Simulation summary

crystal; symmetry; theory; result
Rb2Cd2InCl7; I4/mmm; r²SCAN+rVV10; "mean Bader charge (Rb) 0.88 e; mean Bader charge (Cd) 1.23 e; mean Bader charge (In) 0.85 e; mean Bader charge (Cl) -0.72 e"
Rb2LiCaI5; Cmc21; r²SCAN+rVV10; "mean Bader charge (Rb) 0.83 e; mean Bader charge (Li) 0.89 e; mean Bader charge (Ca) 1.53 e; mean Bader charge (I) -0.82 e"
ordered Sr₂.₅Ca₂.₅Sb₃; Amm2; r²SCAN+rVV10; "mean Bader charge (Sr) 1.27 e; mean Bader charge (Ca) 1.37 e; mean Bader charge (Sb) -2.09 e"
Al₂AgSr; R3m; DFT (r2SCAN); "mean Bader charge (Sr) 1.36 e; mean Bader charge (Ag) -1.93 e; mean Bader charge (Al) 0.28 e"